Calculated properties

Q: What does r2SCAN+rVV10 give for monoclinic ordered CdSnSb$_{1.5}$As$_{0.5}$ in C2?
A: The bulk modulus is 48 GPa.

Task: estimate the DFT-r2SCAN result for monoclinic Ru$_{4}$U$_{2}$Dy$_{3}$(100) surface in C2/m.
Answer: surface energy 1.34 J/m²

Q: What does r2SCAN+rVV10 give for bixbyite Ho$_{2}$O$_{3}$(110) grown on cubic ZnS(110)?
A: The work of separation is 1.48 J/m², the shortest distance across is 1.93 Å and the interface dipole is -2.49 eV.

Q: What does DFT-r2SCAN give for hexagonal Pd$_{2}$YBa$_{3}$O$_{9}$ in P6$_{3}$/mmc?
A: The net magnetic moment is 0.07 μB per atom.

Task: estimate the r2SCAN+U and HSE06 result for monoclinic FeNiBaF$_{7}$ in Cc (remark: signs depend on the cell's orientation).
Answer: piezoelectric stress coefficient (e11) -0.08 C/m², piezoelectric stress coefficient (e12) -0.15 C/m², piezoelectric stress coefficient (e13) -0.07 C/m², piezoelectric stress coefficient (e15) 0.06 C/m², piezoelectric stress coefficient (e24) -0.06 C/m² and piezoelectric stress coefficient (e26) -0.04 C/m²

Task: estimate the r2SCAN+U+rVV10 result for triclinic CoAgF$_{6}$ in P$\bar{1}$ (at T = 300 K).
Answer: median free path (heat carriers) 14 nm, median speed (heat carriers) 2.7 km/s and median lifetime (heat carriers) 5.0 ps

Task: estimate the DFT-r2SCAN result for hexagonal ZrCaB$_{4}$ in P6/mmm.
Answer: wavelength (dip in reflectance) 660 nm and reflectance (dip in reflectance) 32 %

Task: estimate the DFT-r2SCAN result for tetragonal AgPt$_{2}$Hf in I4/mmm.
Answer: field gradient's asymmetry (Hf) 0.00, field gradient Vzz (Ag) -7.54 ×10²¹ V/m² and field gradient's asymmetry (Ag) 0.00

Task: estimate the DFT-r2SCAN result for orthorhombic Cu$_{2}$SrO$_{3}$ in Cmmm (at T = 600 K).
Answer: frequency below which heat is carried in 100 nm grains (50%) 97 cm-1 and frequency below which heat is carried in 100 nm grains (90%) 278 cm-1

Q: What does r2SCAN+rVV10 with HSE06 band edges give for a Se monovacancy in monoclinic BiSb$_{3}$Se$_{6}$ in P2$_{1}$/m (Wyckoff site 2e at 0.59, 0.25, 0.91, growth conditions giving the lowest defect formation energy) (remark: further charges may be stable)?
A: The formation energy with Fermi level in mid gap is 0.84 eV.

Task: estimate the vdW-DF3-opt2 result for orthorhombic OsOBr$_{2}$ in Immm.
Answer: density of states within about 0.2 eV of the Fermi level 0.231 states/eV per atom and mean Fermi velocity 7.778 10⁵ m/s

Q: What does DFT-r2SCAN give for tetragonal Np$_{2}$CuLiO$_{2}$Se$_{2}$ in P$\bar{4}$m2?
A: The formation energy is -2.19 eV per atom.